Computed values

Within r²SCAN, AlPtFe2 [F-43m, cubic] is found to have a density of electronic states at ε_F of 0.47 per eV per atom.

Within HSE06, oxygen substituting for fluorine in SnNa2F6 [P-31m, trigonal] (1 in 36) is found to have a theoretical largest energy gap near the Fermi level of 4.025 eV, a theoretical energy of the lowest unoccupied state relative to the highest occupied state of 4.025 eV, a total spin magnetic moment of the cell of 1 Bohr magnetons and a maximum site-projected spin moment of 0.877 Bohr magnetons.